Calculated properties

MnSiAl in P42/mmc; DFT (r2SCAN) (remark: another spin order may be lower); total spin moment per formula unit 1.81 μB
Cs10CrO5N15F in P1; r2SCAN+rVV10; magnetic moment per formula unit 0.00 μB
Mn4C in Pm-3m; DFT (r2SCAN); total magnetic moment per formula unit 5.51 μB
Hg2SbF7 in P2/m; r2SCAN+D4; total moment μ_tot 0.00 μB per formula unit
NiPd5 in P4/mmm; OFR2; net moment per formula unit 2.30 μB
LuMgPb in I4/mmm; r2SCAN+rVV10; magnetic moment 0.00 μB per formula unit
NiCoRuV in Pmmm; DFT (PBEsol) (remark: another spin order may be lower); total spin moment per formula unit 0.64 μB
BeSi2As2 in I-4m2; DFT (r2SCAN); magnetic moment 0.00 μB/formula unit